First-principles data

## hexagonal BaZnGa (P63/mmc)
PBEsol results
conventional cell volume: 164.8 Å³
number of atoms in the cell: 6

## trigonal Ti3SSe5 (P3m1)
rVV10 results
conventional cell volume: 197.8 Å³
number of formula units Z: 1
volume per atom: 21.97 Å³

## rhombohedral Zr2ZnAl3 (R-3m)
HISS results
unit cell volume (hexagonal axes, Z = 3): 310.3 Å³

## tetragonal LuPb2 (I4/mmm)
PBE results
unit cell volume (Z = 2): 173.1 Å³